r²SCAN run on Li3PaU2S6 in C2/m finished: energy above hull (E_hull) = 41 meV atom⁻¹, cohesive energy (E_coh) = 5.04 eV per atom, N(EF) = 0.25 per eV per atom, bare Sommerfeld coefficient = 7.2 mJ/(mol K²), mass density = 6.15 g cm⁻³, spin-orbit-corrected formation energy per atom = -1.724 eV per atom
r²SCAN run on Y2Nb4In3C3 in No. 15 finished: energy above hull (E_hull) = 48 meV atom⁻¹, cohesive energy (E_coh) = 5.94 eV per atom, N(EF) = 0.44 per eV per atom, bare Sommerfeld coefficient = 12.5 mJ/(mol K²), mass density = 7.33 g cm⁻³
r2SCAN+rVV10 run on SnAsSe4 in No. 12 finished: energy above hull (E_hull) = 83 meV atom⁻¹, cohesive energy (E_coh) = 3.08 eV per atom, N(EF) = 0.40 per eV per atom, bare Sommerfeld coefficient = 5.64 mJ/(mol K²), mass density = 5.71 g cm⁻³, spin-orbit-corrected formation energy per atom = -0.193 eV per atom
r²SCAN run on MgRu3Si2 in No. 123 finished: energy above hull (E_hull) = 33 meV atom⁻¹, cohesive energy (E_coh) = 5.49 eV per atom, N(EF) = 0.68 per eV per atom, bare Sommerfeld coefficient = 9.60 mJ/(mol K²), mass density = 8.06 g cm⁻³
r²SCAN run on RhZnIn in No. 189 finished: energy above hull (E_hull) = 113 meV atom⁻¹, cohesive energy (E_coh) = 3.43 eV per atom, N(EF) = 0.41 per eV per atom, bare Sommerfeld coefficient = 2.88 mJ/(mol K²), mass density = 9.39 g cm⁻³
r²SCAN run on VNi15Si4 in No. 123 finished: energy above hull (E_hull) = 3 meV atom⁻¹, cohesive energy (E_coh) = 5.05 eV per atom, N(EF) = 0.28 per eV per atom, bare Sommerfeld coefficient = 13.0 mJ/(mol K²), mass density = 8.26 g cm⁻³
r²SCAN run on SrNi2Cu4 in No. 139 finished: energy above hull (E_hull) = 128 meV atom⁻¹, cohesive energy (E_coh) = 3.73 eV per atom, N(EF) = 0.54 per eV per atom, bare Sommerfeld coefficient = 8.96 mJ/(mol K²), mass density = 7.77 g cm⁻³
r²SCAN run on KCoVS3 in P21/m finished: energy above hull (E_hull) = 43 meV atom⁻¹, cohesive energy (E_coh) = 4.25 eV per atom, N(EF) = 0.12 per eV per atom, bare Sommerfeld coefficient = 1.74 mJ/(mol K²), mass density = 3.41 g cm⁻³
r²SCAN run on Pd8Ga in I4/mmm finished: energy above hull (E_hull) = 45 meV atom⁻¹, cohesive energy (E_coh) = 4.15 eV per atom, N(EF) = 0.78 per eV per atom, bare Sommerfeld coefficient = 16.47 mJ/(mol K²), mass density = 11.41 g cm⁻³
r²SCAN run on W2Fe in No. 140 finished: energy above hull (E_hull) = 263 meV atom⁻¹, cohesive energy (E_coh) = 6.60 eV per atom, N(EF) = 0.65 per eV per atom, bare Sommerfeld coefficient = 4.56 mJ/(mol K²), mass density = 16.68 g cm⁻³, spin-orbit-corrected formation energy per atom = 0.267 eV per atom
r²SCAN run on Ca3RhN3 in Cmcm finished: energy above hull (E_hull) = 11 meV atom⁻¹, cohesive energy (E_coh) = 4.51 eV per atom, N(EF) = 0.39 per eV per atom, bare Sommerfeld coefficient = 6.44 mJ/(mol K²), mass density = 4.05 g cm⁻³
r²SCAN run on Fe8Ni in I4/mmm finished: energy above hull (E_hull) = 0.0 meV atom⁻¹, cohesive energy (E_coh) = 4.71 eV per atom, N(EF) = 0.41 per eV per atom, bare Sommerfeld coefficient = 8.64 mJ/(mol K²), mass density = 8.02 g cm⁻³